Calculated properties

Calculations on ScGeSbTe₄ (Pnma, orthorhombic) (temperature: 900, bands: hse06, carriers: holes, doping: 19) with AMSET without the carriers' screening of phonons (r2SCAN's bands fitted to HSE06's, with spin-orbit coupling) yield an AMSET-calculated hole mobility μh at 900 K of 39 cm²/(V s), a hole mobility μh at 900 K along the second-highest-mobility axis (AMSET) of 34 cm²/(V s), a fraction of hole scattering due to polar phonons in the pure crystal at 900 K of 93 %, a 1/τ_POP (holes, pure crystal, 900 K) of 121.5 per ps, a μh (p = 10¹⁹ cm⁻³, 900 K, AMSET) of 37 cm²/(V s) and an electrical conductivity σ computed with AMSET for 10¹⁹ cm⁻³ hole doping at 900 K of 67 S/cm.